Calculations on Sc₂HfN₂ [R3̄m, no. 166] with r2SCAN meta-GGA yield a cell volume V (hexagonal axes) of 212.6 Å³ and a number of formula units Z of 3. With DFT-LDA, we obtain for Al₃GaO₆ [R3, no. 146] a cell volume V (hexagonal axes) of 261.7 Å³ and a number of formula units Z of 3.